First-principles data

Calculations on Ru7IrO16 (Immm, no. 71) (at a temperature of 600 K) with DFT-r2SCAN yield a median heat-carrier MFP of 75 nm, a median group speed of heat-conducting phonon modes of 4.0 km/s and a median lifetime of heat-carrying phonons of 16 ps. With DFT-HSE06, we obtain for SrGeH6 (R-3m) a calculated smallest direct gap of 2.815 eV, a shear modulus (VRH average) of 23.17 GPa, a modulus of elasticity (Hill average) of 58.24 GPa, an elastic modulus C11 of 70.38 GPa, an elastic modulus C12 of 20.20 GPa and an elastic modulus C13 of 12.47 GPa. Calculations on InGa3P4 (R3m) with DFT-HSE06 yield a calculated energy band gap of 1.9 eV. With r2SCAN+rVV10, we obtain for Ag2AuSiSe4 (I-42m) (remark: metallic, and in good metals electrons carry most of the heat) a B/G of 5.14, a speed of sound (longitudinal) of 3.48 km/s, a transverse sound velocity of 1.37 km/s, an average acoustic velocity of 1.55 km/s, a T_Debye of 159 K and a minimum lattice thermal conductivity of 0.41 W m-1 K-1. Calculations on LaNi2S4 (I41/a, no. 88) (↑↓↑↓ spin stacking of (001) planes) with DFT-PBEsol yield an a-axis lattice constant of 6.718 Å, a unit cell dimension c of 11.47 Å, a ρ_calc of 4.934 g/cm3 and an average nearest-neighbor distance ⟨dNN⟩ of 2.274 Å. With DFT-r2SCAN, we obtain for SrLaSi4N7 (P63mc, no. 186) (remark: has imaginary modes) a most negative vibrational frequency of the lattice of -124 cm-1, a maximum phonon wavenumber of 1083 cm-1 and a frequency of the uppermost LO branch as q → 0 of 1083 cm-1. With DFT-r2SCAN, we obtain for ZnAl2S4 (I-42m, no. 121) a bandgap (r2SCAN, SOC not included) of 3.48 eV. Measurements on ZnAl2S4 (layered hexagonal) find a band gap of 4.36 eV. Calculations on TiV2Ni (P4mm, no. 99) with DFT-r2SCAN yield a R(450 nm) of 53 %, a R(550 nm) of 56 %, a R(633 nm) of 62 % and a R(650 nm) of 62 %. With r2SCAN+rVV10, we obtain for SrAu2As4 (Fddd, no. 70) an onset of interband transitions of 0.75 eV, a fraction of incident sunlight absorbed by an opaque specimen of 58 %, a T_vis of a 10 nm film of 26 %, a width of the photon-energy range with hyperbolic dispersion of 0.00 eV and a ⟨ε2^inter⟩ (800–2500 nm) of 1.9. Calculations on Sr2CuTeO6 (I4/m) with GW (G₀W₀@r2SCAN) yield a quasiparticle renormalization factor Z at the VBM of 0.68 and a quasiparticle weight at the conduction band minimum of 0.66. With revTPSS, we obtain for gamma-Ge3N4 an enthalpy of formation of 0.0 eV/atom. In experiments on Ge3N4 (phase not stated), the formation enthalpy is -15.7 kcal/mol (298 K). Calculations on Nb3W4Mo4 (C2/m, no. 12) with DFT-r2SCAN yield an orbital-resolved DOS at EF for Nb 4d (eV⁻¹ per Nb atom) of 0.40, an orbital-resolved DOS at EF for W 5d (eV⁻¹ per W atom) of 0.33 and an orbital-resolved DOS at EF for Mo 4d (eV⁻¹ per Mo atom) of 0.36. Calculations on Mg4SbAs7 (P1) with PET-OMat-S (machine-learned potential) yield a compression modulus of 40 GPa. Calculations on La3ScIn12 (P4/mmm, no. 123) with DFT-r2SCAN yield a bare conduction-electron plasma energy Ep of 5.13 eV, a lowest unscreened intraband plasma energy over electric-field directions of 4.94 eV, a lowest plasmon excitation energy of 11.88 eV, a quasi-static Q_LSPR (−ε1/ε2) at 633 nm of 0.79, a fraction of incident sunlight absorbed by an opaque specimen of 29 % and a T_vis of a 10 nm film of 21 %. With AM05, we obtain for TaRu3 (P63/mmc, no. 194) a mean atomic volume of 14 Å³ per atom. Calculations on the CaBe2N2(001) surface (I4/mcm, no. 140) with DFT-r2SCAN (remark: may be polar) yield a γ_surf of 2.1 J m⁻². Calculations on CaSc3Pt8 (R3m) with DFT-r2SCAN yield a Vzz at the Ca nucleus of 0.06 ×10²¹ V/m², a Ca quadrupolar asymmetry parameter ηQ of 0.00, a magnitude of e²qQ/h at the Ca site of 0.059 MHz and a frequency of the uppermost Ca NQR line of 0.013 MHz. Calculations on amorphous As45Ge25Se30 with r2SCAN with HSE06's shift (remark: a learned potential made the glass; this method failed a lab check: Tauc gap, between like materials) yield a calculated Tauc optical gap of 0.911 eV. With DFT-r2SCAN, we obtain for Ta2CoAl3 (P63/mmc, no. 194) a G-modulus of 128 GPa, an E-modulus of 310 GPa, a negative ratio of transverse to axial strain of 0.21, a ρ_calc of 9.52 g/cm3, a B of 179 GPa and an AU of 0.01. With G₀W₀@r2SCAN (with r2SCAN's spin-orbit coupling added), we obtain for Ba2CdAs2 (Cmc21, no. 36) a calculated direct bandgap Eg,dir (G0W0 with SOC) of 1.13 eV and a calculated difference between the direct and fundamental band gaps (G0W0+SOC) of 0.00 eV. With DFT-r2SCAN, we obtain for Mg3RhPd2In3 (P-62m, no. 189) a ρ × λ (worst axis) of 15.2 ×10⁻¹⁶ Ω m². Calculations on CuAl2O4 (Cm, no. 8) with DFT-HSE06 yield a calculated minimum direct energy gap of 0.81 eV. With DFT-r2SCAN, we obtain for LaTiSbO6 (P312, no. 149) a compression modulus of 145 GPa. Calculations on Ga_Ge in GeSi3 (P-4m2, no. 115) (growth conditions giving the lowest defect formation energy) with r2SCAN with HSE06 band edges yield a formation energy with the Fermi level at midgap of 0.43 eV.